Calculated properties

Task: estimate the DFT-r2SCAN result for Sr2AsCl (R-3m) (+2% biaxial strain in the (0001) plane).
Answer: static k value 14